1. defect chalcopyrite HgIn2Te4, wavelength: 670, thickness: 2500, diameter: 30, bias: 5, gap: HSE06, bands: semilocal, hole mobility: 15, shift: 0.8: a device simulation on DFT inputs (remark: with an input set by hand) photodiode hole mobility μh 15.0 cm2/V·s